InP: InP with 2 C and 2 O added, and 1 In and 1 P removed, in charge state −2, structure be8150 by PBEsol => E_rel (start = 0) 1.09 eV
Mo3Al2Si4 (C2) by r²SCAN => total magnetic moment per atom 0.00 μ_B/atom
B2 RhAl by GGA-PBEsol => resistivity ρ at 300 K 4.4 micro-ohm cm
CdAu5 (F-43m, #216) by r²SCAN => enthalpy of formation 0.01 eV atom⁻¹
ordered Si0.125Ge0.875 (P-43m, #215) by GGA-PBEsol => density ρ 4.973 g/cc, mean nearest-neighbor separation 2.427 Å, unit-cell parameter a 5.637 Å, average distance from Ge to its 4 nearest neighbors 2.445 Å, average distance from Si to its 4 nearest neighbors 2.412 Å
CdI2 (R-3m, #166) by r2SCAN+rVV10 => lowest optical phonon frequency at Γ 9 1/cm, highest phonon frequency at Γ with the non-analytical term correction 150 1/cm, smallest principal static dielectric constant 5.27
CrB-type NbB, +1% strain applied along the [010] axis by SevenNet-0 (machine-learned potential) (remark: without LO-TO splitting) => maximum zone-center phonon frequency (no LO-TO splitting) 574 1/cm
TiP-type ZrAs (P63/mmc) by r²SCAN => ρph(300 K) along the best-conducting direction (r2SCAN) 32.29 micro-ohm cm, resistivity anisotropy ρ_max/ρ_min (r2SCAN) 1.61, phonon-limited resistivity at 77 K from the Ziman formula (r2SCAN) 5.30 micro-ohm cm, phonon-limited temperature coefficient of resistivity α (r2SCAN, 300 K) 0.366 % per K, τ_Drude(300 K) 15.2 fs, plasma energy ħω_p (r2SCAN) 2.95 eV
HfTiCu (P4/nmm, #129) by r2SCAN+rVV10 => enthalpy of formation -0.12 eV atom⁻¹
Na2C2O4 (P-1, #2), gap: G0W0 by the Bethe-Salpeter equation (on r2SCAN's bands) => BSE binding energy of the lowest singlet exciton 3.782 eV, splitting between the lowest singlet and the lowest bright exciton 2585 meV, energy difference ΔE between the first non-dark singlet state and the lowest singlet state 152 meV, total oscillator strength f_tot of the first bright exciton 0.18 per nm³, first bright exciton's oscillator strength in its most strongly absorbed polarisation 0.5 per nm³, ΔEST 446.8 meV
Ba3SrCuO5 (Cmcm, #63) by r²SCAN => calculated electronic band gap 1.04 eV
Co4Si3B (R3, #146) by r²SCAN => V/N 10.0 A^3/atom